First-principles data

Task: estimate the derived from HSE06, and from the study of self-trapping (r2SCAN, with the carrier's self-interaction removed), with any spin-orbit correction result for B2MgO4 (C2/c).
Answer: computed separation of the self-trapped hole level from the CBM (any SOC correction included in the gap) 6.40 eV

Task: estimate the r2SCAN result for In2Ti5 (C2/m).
Answer: elastic tensor component C46 -8.1 GPa